crystal & symmetry & functional & mean interatomic distance between tellurium and its 6 nearest neighbouring atoms [Å] \\
\hline
Ag$_2$HfS$_2$Te & C2/m & HSE06 & 3.009 \\